Computed values

| Crystal | Symmetry | Method | Result | experiment |
|---|---|---|---|---|
| ScMnPdPt | F-43m, cubic | r2SCAN | energy above the convex hull 45 meV per atom; cohesive energy 5.15 eV atom⁻¹; density of states at the Fermi energy 0.51 per eV per atom; band value of the electronic specific heat coefficient 4.80 mJ/(mol K²); ρ_calc 10.19 g/cm^3; formation enthalpy with spin-orbit coupling -0.874 eV atom⁻¹ | - |
| La3Zn2As6 | C2/m, monoclinic | r2SCAN | energy above the convex hull 16 meV per atom; cohesive energy 4.00 eV atom⁻¹; density of states at the Fermi energy 0.10 per eV per atom; band value of the electronic specific heat coefficient 2.6 mJ/(mol K²); ρ_calc 6.45 g/cm^3 | - |
| La2TiRh4P3 | P-4m2, tetragonal | r2SCAN | energy above the convex hull 84 meV per atom; cohesive energy 5.63 eV atom⁻¹; density of states at the Fermi energy 0.61 per eV per atom; band value of the electronic specific heat coefficient 14.4 mJ/(mol K²); ρ_calc 7.99 g/cm^3 | - |
| LaRhIr2B2 | Cmmm, orthorhombic | r2SCAN | energy above the convex hull 44 meV per atom; cohesive energy 6.72 eV atom⁻¹; density of states at the Fermi energy 0.36 per eV per atom; band value of the electronic specific heat coefficient 5.16 mJ/(mol K²); ρ_calc 12.99 g/cm^3; formation enthalpy with spin-orbit coupling -0.707 eV atom⁻¹ | - |
| La4Rh2Ga | Cc, monoclinic | r2SCAN | energy above the convex hull 30 meV per atom; cohesive energy 4.87 eV atom⁻¹; density of states at the Fermi energy 0.82 per eV per atom; band value of the electronic specific heat coefficient 13.44 mJ/(mol K²); ρ_calc 7.24 g/cm^3 | - |
| Ti8Pt7Al15 | Imm2, orthorhombic | r2SCAN | energy above the convex hull 0.0 meV per atom; cohesive energy 5.25 eV atom⁻¹; density of states at the Fermi energy 0.13 per eV per atom; band value of the electronic specific heat coefficient 9.3 mJ/(mol K²); ρ_calc 7.74 g/cm^3; formation enthalpy with spin-orbit coupling -0.878 eV atom⁻¹ | - |
| Au4SiSb | P-1, triclinic | r2SCAN | energy above the convex hull 24 meV per atom; cohesive energy 3.49 eV atom⁻¹; density of states at the Fermi energy 0.27 per eV per atom; band value of the electronic specific heat coefficient 3.84 mJ/(mol K²); ρ_calc 12.74 g/cm^3; formation enthalpy with spin-orbit coupling -0.013 eV atom⁻¹ | - |
| ordered Sr0.05Ca0.95 | P4/mmm, tetragonal | r2SCAN | energy above the convex hull 3 meV per atom; cohesive energy 2.07 eV atom⁻¹; density of states at the Fermi energy 1.24 per eV per atom; band value of the electronic specific heat coefficient 2.92 mJ/(mol K²); ρ_calc 1.61 g/cm^3 | - |
| Ti5Fe6Al | Immm, orthorhombic | r2SCAN | energy above the convex hull 19 meV per atom; cohesive energy 4.83 eV atom⁻¹; density of states at the Fermi energy 0.26 per eV per atom; band value of the electronic specific heat coefficient 7.3 mJ/(mol K²); ρ_calc 6.70 g/cm^3 | - |
| La3Pt | Cmcm, orthorhombic | r2SCAN | energy above the convex hull 41 meV per atom; cohesive energy 5.03 eV atom⁻¹; density of states at the Fermi energy 1.32 per eV per atom; band value of the electronic specific heat coefficient 12.44 mJ/(mol K²); ρ_calc 7.84 g/cm^3; formation enthalpy with spin-orbit coupling -0.651 eV atom⁻¹ | - |
| TaCr | P6_3/mmc, hexagonal | r2SCAN | energy above the convex hull 116 meV per atom; cohesive energy 5.61 eV atom⁻¹; density of states at the Fermi energy 0.63 per eV per atom; band value of the electronic specific heat coefficient 2.98 mJ/(mol K²); ρ_calc 12.82 g/cm^3; formation enthalpy with spin-orbit coupling 0.103 eV atom⁻¹ | - |
| Zr3Au2Ga4 | C2/m, monoclinic | r2SCAN | energy above the convex hull 46 meV per atom; cohesive energy 4.54 eV atom⁻¹; density of states at the Fermi energy 0.44 per eV per atom; band value of the electronic specific heat coefficient 9.36 mJ/(mol K²); ρ_calc 9.67 g/cm^3; formation enthalpy with spin-orbit coupling -0.640 eV atom⁻¹ | - |
| Mg8PtZn2 | C2/m, monoclinic | r2SCAN | energy above the convex hull 33 meV per atom; cohesive energy 2.27 eV atom⁻¹; density of states at the Fermi energy 0.29 per eV per atom; band value of the electronic specific heat coefficient 7.4 mJ/(mol K²); ρ_calc 4.07 g/cm^3; formation enthalpy with spin-orbit coupling -0.230 eV atom⁻¹ | - |
| Yb2IrIn8 | P4/mmm, tetragonal | r2SCAN | energy above the convex hull 1 meV per atom; cohesive energy 3.23 eV atom⁻¹; density of states at the Fermi energy 0.37 per eV per atom; band value of the electronic specific heat coefficient 9.7 mJ/(mol K²); ρ_calc 9.39 g/cm^3; formation enthalpy with spin-orbit coupling -0.472 eV atom⁻¹ | - |
| Y3Au2Al | P4/mmm, tetragonal | r2SCAN | energy above the convex hull 41 meV per atom; cohesive energy 4.56 eV atom⁻¹; density of states at the Fermi energy 0.48 per eV per atom; band value of the electronic specific heat coefficient 6.84 mJ/(mol K²); ρ_calc 8.19 g/cm^3; formation enthalpy with spin-orbit coupling -0.777 eV atom⁻¹ | - |
| LaAu3Ga2 | C2/m | r2SCAN | energy above the convex hull 58 meV per atom; cohesive energy 3.91 eV atom⁻¹; density of states at the Fermi energy 0.49 per eV per atom; band value of the electronic specific heat coefficient 6.84 mJ/(mol K²); ρ_calc 11.6 g/cm^3; formation enthalpy with spin-orbit coupling -0.608 eV atom⁻¹ | - |
| Ce2PH4 | R-3m, rhombohedral | r2SCAN | energy above the convex hull 32 meV per atom; cohesive energy 3.81 eV atom⁻¹; density of states at the Fermi energy 0.66 per eV per atom; band value of the electronic specific heat coefficient 10.85 mJ/(mol K²); ρ_calc 5.60 g/cm^3 | - |
| MoFeNi2 | I-4m2, tetragonal | r2SCAN | energy above the convex hull 186 meV per atom; cohesive energy 4.81 eV atom⁻¹; density of states at the Fermi energy 0.93 per eV per atom; band value of the electronic specific heat coefficient 8.72 mJ/(mol K²); ρ_calc 9.38 g/cm^3 | - |
| NbV2Pd8 | C2/m, monoclinic | r2SCAN | energy above the convex hull 34 meV per atom; cohesive energy 4.73 eV atom⁻¹; density of states at the Fermi energy 0.75 per eV per atom; band value of the electronic specific heat coefficient 19.5 mJ/(mol K²); ρ_calc 10.61 g/cm^3 | - |
| Sc4CBr5 | C2/m | r2SCAN+rVV10 | energy above the convex hull 0.0 meV per atom; cohesive energy 4.82 eV atom⁻¹; density of states at the Fermi energy 0.44 per eV per atom; band value of the electronic specific heat coefficient 10.4 mJ/(mol K²); ρ_calc 4.43 g/cm^3 | - |
| ordered Hf2BiSb0.5P0.5 | P-3m1, trigonal | r2SCAN | energy above the convex hull 66 meV per atom; cohesive energy 5.11 eV atom⁻¹; density of states at the Fermi energy 0.26 per eV per atom; band value of the electronic specific heat coefficient 2.44 mJ/(mol K²); ρ_calc 11.53 g/cm^3; formation enthalpy with spin-orbit coupling -0.606 eV atom⁻¹ | - |
| Y6C3Se2 | C2/m, monoclinic | r2SCAN | energy above the convex hull 0.0 meV per atom; cohesive energy 5.92 eV atom⁻¹; density of states at the Fermi energy 0.34 per eV per atom; band value of the electronic specific heat coefficient 8.9 mJ/(mol K²); ρ_calc 5.12 g/cm^3 | - |
| NiRh2O6 | P-31m, trigonal | r2SCAN+U | energy above the convex hull 115 meV per atom; density of states at the Fermi energy 0.43 per eV per atom; band value of the electronic specific heat coefficient 9.18 mJ/(mol K²); ρ_calc 6.43 g/cm^3 | - |
| MgMnRh2 | Fm-3m, cubic | r2SCAN | energy above the convex hull 0.0 meV per atom; cohesive energy 4.42 eV atom⁻¹; density of states at the Fermi energy 0.53 per eV per atom; band value of the electronic specific heat coefficient 5.00 mJ/(mol K²); ρ_calc 8.33 g/cm^3 | - |
| Sr2PdAu2 | C2/m, monoclinic | r2SCAN | energy above the convex hull 18 meV per atom; cohesive energy 3.66 eV atom⁻¹; density of states at the Fermi energy 0.34 per eV per atom; band value of the electronic specific heat coefficient 4.00 mJ/(mol K²); ρ_calc 8.43 g/cm^3; formation enthalpy with spin-orbit coupling -0.745 eV atom⁻¹ | - |
| Sr3Cu2RuO9 | P-3m1, trigonal | r2SCAN+U | energy above the convex hull 63 meV per atom; density of states at the Fermi energy 0.41 per eV per atom; band value of the electronic specific heat coefficient 14.4 mJ/(mol K²); ρ_calc 6.00 g/cm^3 | - |
| SrCu3Se3 | R-3, rhombohedral | r2SCAN | energy above the convex hull 54 meV per atom; cohesive energy 3.77 eV atom⁻¹; density of states at the Fermi energy 0.57 per eV per atom; band value of the electronic specific heat coefficient 9.31 mJ/(mol K²); ρ_calc 5.64 g/cm^3 | - |
| Ti2Ni9Al | P4/mmm, tetragonal | r2SCAN | energy above the convex hull 1 meV per atom; cohesive energy 5.03 eV atom⁻¹; density of states at the Fermi energy 0.43 per eV per atom; band value of the electronic specific heat coefficient 12.1 mJ/(mol K²); ρ_calc 8.03 g/cm^3 | - |
| Zr2SeS2 | C2/m, monoclinic | r2SCAN | energy above the convex hull 11 meV per atom; cohesive energy 5.73 eV atom⁻¹; density of states at the Fermi energy 0.47 per eV per atom; band value of the electronic specific heat coefficient 5.55 mJ/(mol K²); ρ_calc 5.03 g/cm^3 | - |
| americium(III) oxybromide (AmOBr) | P4/nmm, tetragonal | r2SCAN | energy above the convex hull 0.0 meV per atom; cohesive energy 4.91 eV atom⁻¹; density of states at the Fermi energy 0.31 per eV per atom; band value of the electronic specific heat coefficient 2.16 mJ/(mol K²); ρ_calc 8.56 g/cm^3; formation enthalpy with spin-orbit coupling -2.820 eV atom⁻¹ | formation enthalpy = -887 kJ/mol, or -3.0644 eV/atom (298 K) |
| K2LiCu2Cl6 | C2/m, monoclinic | r2SCAN+U+rVV10 | energy above the convex hull 73 meV per atom; density of states at the Fermi energy 0.37 per eV per atom; band value of the electronic specific heat coefficient 9.6 mJ/(mol K²); ρ_calc 2.66 g/cm^3 | - |
| Ti2Co6C | Fm-3m, cubic | r2SCAN | energy above the convex hull 106 meV per atom; cohesive energy 5.25 eV atom⁻¹; density of states at the Fermi energy 0.26 per eV per atom; band value of the electronic specific heat coefficient 5.58 mJ/(mol K²); ρ_calc 8.07 g/cm^3 | - |